DFT results

- Li4NiRuO6 in C2, monoclinic: r²SCAN Neel temperature 131 K, mean field temperature 253 K, magnon bandwidth 131 meV, fastest magnon speed 16 km/s, slowest magnon speed 5.5 km/s
- MnGe2O6 in C2/c, monoclinic: r²SCAN+U Neel temperature 17 K, mean field temperature 34 K, Curie Weiss temperature -2.9 K, magnon bandwidth 8.4 meV, fastest magnon speed 1.9 km/s, slowest magnon speed 0.85 km/s
- EuPb in P4/mmm: r²SCAN+U Neel temperature 142 K, mean field temperature 161 K, magnon bandwidth 16 meV, fastest magnon speed 6.4 km/s
- Mn5V2O8(OH)4 in C2/m: r²SCAN+U Neel temperature 43 K, mean field temperature 148 K, Curie Weiss temperature -107 K; vs experiment: Néel temperature 57 K (reppiaite, canted antiferromagnetic order)
- V2CuGa in Pmmm: r²SCAN (remark: The state that began with all its spins parallel has moments of quite other sizes, and lies 117 meV per spin above this order in r2SCAN, which is far less than in the model. So its spins don't follow the model, and none of these values can be relied on) Neel temperature 923 K, mean field temperature 1270 K, Curie Weiss temperature -1200 K, magnon bandwidth 509 meV, fastest magnon speed 120 km/s, slowest magnon speed 93 km/s
- NiTi2O5 in C2/c: r²SCAN+U Neel temperature 7.2 K, mean field temperature 9.6 K, Curie Weiss temperature -11 K, magnon bandwidth 2.7 meV, fastest magnon speed 1.3 km/s, slowest magnon speed 0.94 km/s
- V4GaAl3 in C2/m: r²SCAN (remark: The state that began with all its spins parallel has lost its moments, and lies 55 meV per spin above this order in r2SCAN, which is far less than parallel spins do in the model. So its spins don't follow the model, and none of these values can be relied on) Neel temperature 1190 K, mean field temperature 1740 K, Curie Weiss temperature -1820 K, magnon bandwidth 641 meV, fastest magnon speed 200 km/s
- K3AgMn2Cl8 in P-3m1: r²SCAN+U+rVV10 Neel temperature 1.2 K, mean field temperature 4.3 K, Curie Weiss temperature -13 K, magnon bandwidth 0.76 meV, fastest magnon speed 0.24 km/s
- Li2NiMn(PO4)2 in P21/m: r²SCAN+U Neel temperature 36 K, mean field temperature 53 K, Curie Weiss temperature -40 K, magnon bandwidth 14 meV, fastest magnon speed 2.4 km/s, slowest magnon speed 1.5 km/s
- Mn2AlO4 in Pnma, orthorhombic: r²SCAN+U Neel temperature 87 K, mean field temperature 149 K, Curie Weiss temperature 107 K, magnon bandwidth 35 meV, fastest magnon speed 1.1 km/s, slowest magnon speed 0.41 km/s
- SrWF6 in P-1: r²SCAN+U Neel temperature 2.1 K, mean field temperature 4.8 K, Curie Weiss temperature -3.7 K, magnon bandwidth 1.4 meV, fastest magnon speed 0.76 km/s, slowest magnon speed 0.16 km/s
- CaAgF4 in I41/a, tetragonal: r²SCAN Neel temperature 17 K, mean field temperature 24 K, Curie Weiss temperature -22 K, magnon bandwidth 13 meV, fastest magnon speed 8.1 km/s, slowest magnon speed 4.4 km/s